Computed values

At the r²SCAN+rVV10 shifted to the HSE06 gap level, C13H12ClN3O3 (Cc) shows an absorption threshold for vertical transitions at α = 1 μm⁻¹ of 3.47 eV, a calculated blueshift of the absorption onset from the bandgap of 0.17 eV, an absorption threshold for vertical transitions at α = 10 μm⁻¹ of 3.49 eV, an α at 589 nm (direct transitions only) of 0.00 per μm and a maximum theoretical PV efficiency for a 0.5-micrometer-thick absorber (direct absorption only) of 1.2 %.
According to DFT-PBEsol, ScZrNO2 (Imma) has a median of the optical transition energies of 4.120 eV.
At the DFT-HSE06 level, K3YU2S6 (C2/m) shows a calculated band gap of 0.70 eV.
At the r²SCAN+rVV10 level, KTlGeSeS2 (P-1) shows a principal EFG component V_zz at the Ge site of 6.32 ×10²¹ V/m², an EFG asymmetry (Ge) of 0.94, an absolute value of the nuclear quadrupole coupling constant of germanium of 29.9 MHz, a highest NQR transition frequency for Ge of 4.61 MHz, a principal EFG component V_zz at the Se site of 35.8 ×10²¹ V/m² and an EFG asymmetry (Se) of 0.23.
According to r²SCAN with spin–orbit coupling, Ni5Rh4Ir (C2/m) has a magnetocrystalline anisotropy constant of 3.64 MJ/m³, an anisotropy energy E_ani of 0.28 meV per magnetic atom, an anisotropy field of 13 T, a κ (magnetic hardness) of 3.13, a BH_max limit of 92 kJ/m³ and a net spin magnetization of 0.68 T.
At the DFT-r2SCAN level, V3Ge (P4/mmm) shows a θ_CW of 326 K.
According to DFT-r2SCAN, BiSc6S4 (Cmcm) has a bare intraband plasma frequency ħω_p of 2.50 eV, a lowest unscreened intraband plasma energy over electric-field directions of 1.91 eV, a lowest plasmon excitation energy of 18.42 eV, a Q_LSP (−ε′/ε″) at 633 nm of 0.80, an α_s (opaque sample) of 43 % and a luminous transmittance of a 10 nm thick film of 50 %.
At the DFT-r2SCAN level, La2PtSn4 (Amm2) shows a Re ε_r at 633 nm wavelength of 3.3 and an imaginary permittivity ε″ at 633 nm of 22.
According to DFT-r2SCAN, Cs2NaSc3F12 (R-3m) has a ΔE(VB1–VB2) of 0.00 eV.
According to r²SCAN with spin–orbit coupling, Y4SnTe4 (C2/m) (remark: The undoped crystal's own electrons and holes change the coefficient by 10 μV/K or more up to 10²⁰ per cm³ at 300 K, up to 10²⁰ at 600 K and up to 10²⁰ at 900 K, and the second set's often at heavier doping and lower temperature too. Those values, of which some even have their sign reversed, hang on the overlap, and on giving electrons and holes the same relaxation time. r2SCAN can close a real gap. HSE06 gives these bands no gap) has a largest principal value of the undoped σ/τ tensor at 300 K of 29 ×10¹⁸ per Ω m s, a largest principal value of the undoped σ/τ tensor at 600 K of 33 ×10¹⁸ per Ω m s, a largest principal value of the undoped σ/τ tensor at 900 K of 38 ×10¹⁸ per Ω m s, a σ/τ (no doping, second principal direction, T = 300 K) of 16 ×10¹⁸ per Ω m s, a σ/τ (no doping, second principal direction, T = 600 K) of 18 ×10¹⁸ per Ω m s and a σ/τ (no doping, second principal direction, T = 900 K) of 22 ×10¹⁸ per Ω m s.
According to PET-OMat-S (machine-learned potential), LaYScGaC (Pmmm) (biaxial ε_∥ = +0.8%, (001) plane) has a total energy per atom referenced to zero strain of 1.388 meV atom⁻¹ and an average in-plane stress (tensile positive) of 1.205 GPa.
According to r²SCAN+rVV10, LaPtSi (I4_1md) has a modulus of elasticity in shear of 40 GPa and a modulus of elasticity of 108 GPa.
According to MS-B86bl, the (001) surface of CaMgGe (Pnma) (4.1 Å film) has a surface IP of 2.47 eV.
At the DFT-HSE06 level, AlSb2S4Br (C2/m) shows a calculated band gap of 1.95 eV.
At the r²SCAN+rVV10 level, Zr_Sc (3-fold site) in Sc4InN3 (P6_3/mmc) (substituted fraction x = 1/24) shows an energy of substitution of 0.45 eV.
According to DFT-r2SCAN, BaMgSn2 (Pnma) has an imaginary dielectric function ε_2 (interband only) at 0.5 eV of 20, an imaginary dielectric function ε_2 (interband only) at 0.75 eV of 12, an imaginary dielectric function ε_2 (interband only) at 1 eV of 18, an imaginary dielectric function ε_2 (interband only) at 1.25 eV of 21, an imaginary dielectric function ε_2 (interband only) at 1.5 eV of 17 and an imaginary dielectric function ε_2 (interband only) at 2 eV of 22.